S3 Ti2 [R-3]
functional: r²SCAN
absorption of a small sphere in water (400 to 700 nm): 17 μm²/μm³
absorption of a small sphere in water (700 to 1350 nm): 11 μm²/μm³

Cu4 Mg1 Y1 [F-43m]
functional: r²SCAN
absorption of a small sphere in water (400 to 700 nm): 22 μm²/μm³
absorption of a small sphere in water (700 to 1350 nm): 3.6 μm²/μm³

SrAmVO4 [I4mm]
functional: r2SCAN+U
absorption of a small sphere in water (400 to 700 nm): 1.7 μm²/μm³
absorption of a small sphere in water (700 to 1350 nm): 20 μm²/μm³

Cu1 Ga2 Mg1 Sc4 [R-3m]
functional: r²SCAN
absorption of a small sphere in water (400 to 700 nm): 16 μm²/μm³
absorption of a small sphere in water (700 to 1350 nm): 4.6 μm²/μm³

Mo1 Nb1 Ta2 [P4/mmm]
functional: r²SCAN
absorption of a small sphere in water (400 to 700 nm): 13 μm²/μm³
absorption of a small sphere in water (700 to 1350 nm): 4.8 μm²/μm³

ordered Hf<sub>0.5</sub>Ti<sub>0.5</sub>Pd [P4/mmm]
functional: r²SCAN
absorption of a small sphere in water (400 to 700 nm): 23 μm²/μm³
absorption of a small sphere in water (700 to 1350 nm): 4.7 μm²/μm³

Ge1 Hf2 Ir5 [Pbam]
functional: r²SCAN
absorption of a small sphere in water (400 to 700 nm): 7.6 μm²/μm³
absorption of a small sphere in water (700 to 1350 nm): 3.0 μm²/μm³

As1 Pd1 Te1 [P2<sub>1</sub>3]
functional: r²SCAN
absorption of a small sphere in water (400 to 700 nm): 11 μm²/μm³
absorption of a small sphere in water (700 to 1350 nm): 5.9 μm²/μm³

Ag1 In2 Zn2 [C2/c]
functional: r²SCAN
absorption of a small sphere in water (400 to 700 nm): 7.7 μm²/μm³
absorption of a small sphere in water (700 to 1350 nm): 1.9 μm²/μm³

La4AgGeN [Cmcm]
functional: r²SCAN
absorption of a small sphere in water (400 to 700 nm): 19 μm²/μm³
absorption of a small sphere in water (700 to 1350 nm): 5.6 μm²/μm³

K2 O6 Pa1 Te1 [P4mm]
functional: r²SCAN
absorption of a small sphere in water (400 to 700 nm): 2.6 μm²/μm³
absorption of a small sphere in water (700 to 1350 nm): 6.5 μm²/μm³

Sc3Zr2Si3 [P63/mcm]
functional: r²SCAN
absorption of a small sphere in water (400 to 700 nm): 16 μm²/μm³
absorption of a small sphere in water (700 to 1350 nm): 5.0 μm²/μm³

Mn2 Ni3 P1 [R-3m]
functional: r²SCAN
absorption of a small sphere in water (400 to 700 nm): 14 μm²/μm³
absorption of a small sphere in water (700 to 1350 nm): 4.4 μm²/μm³

La4ON2 [R-3m]
functional: r2SCAN+rVV10
absorption of a small sphere in water (400 to 700 nm): 26 μm²/μm³
absorption of a small sphere in water (700 to 1350 nm): 12 μm²/μm³

Hf1 In1 Mg1 [P6<sub>3</sub>/mmc]
functional: r²SCAN
absorption of a small sphere in water (400 to 700 nm): 14 μm²/μm³
absorption of a small sphere in water (700 to 1350 nm): 5.3 μm²/μm³

Sc5Al2Sb [I4/mcm]
functional: r²SCAN
absorption of a small sphere in water (400 to 700 nm): 21 μm²/μm³
absorption of a small sphere in water (700 to 1350 nm): 5.6 μm²/μm³

Al2 Hf1 Mo2 [P4/mbm]
functional: r²SCAN
absorption of a small sphere in water (400 to 700 nm): 8.8 μm²/μm³
absorption of a small sphere in water (700 to 1350 nm): 3.8 μm²/μm³

filled skutterudite Co<sub>4</sub>SnSb<sub>12</sub>
functional: r²SCAN
absorption of a small sphere in water (400 to 700 nm): 7.3 μm²/μm³
absorption of a small sphere in water (700 to 1350 nm): 2.6 μm²/μm³

Al12 Ga1 Mg16 [I-43m]
functional: r²SCAN
absorption of a small sphere in water (400 to 700 nm): 4.9 μm²/μm³
absorption of a small sphere in water (700 to 1350 nm): 1.5 μm²/μm³

Ba3Zr2S6 [R-3c]
functional: r2SCAN+rVV10
absorption of a small sphere in water (400 to 700 nm): 2.7 μm²/μm³
absorption of a small sphere in water (700 to 1350 nm): 12 μm²/μm³

Ba2Ga2Ge2P [C2/m]
functional: r²SCAN
absorption of a small sphere in water (400 to 700 nm): 14 μm²/μm³
absorption of a small sphere in water (700 to 1350 nm): 4.3 μm²/μm³

Ni2 Sc3 Zn4 [C2/m]
functional: r²SCAN
absorption of a small sphere in water (400 to 700 nm): 19 μm²/μm³
absorption of a small sphere in water (700 to 1350 nm): 4.8 μm²/μm³

ZrSi2 [Cmmm]
functional: r²SCAN
absorption of a small sphere in water (400 to 700 nm): 11 μm²/μm³
absorption of a small sphere in water (700 to 1350 nm): 3.8 μm²/μm³

I3 La4 Pt2 [P-3m1]
functional: r2SCAN+rVV10
absorption of a small sphere in water (400 to 700 nm): 15 μm²/μm³
absorption of a small sphere in water (700 to 1350 nm): 11 μm²/μm³